DFT results

With r2SCAN+rVV10, we obtain for Mg₂HgCdTe₄ in I4̄, #82 a volume of the unit cell (16 atoms) of 543.8 Å³.
Calculations on NaTlTe in Pnma, #62 with r2SCAN+rVV10 yield a volume of the unit cell of 374.9 Å³ and a number of formula units Z of 4.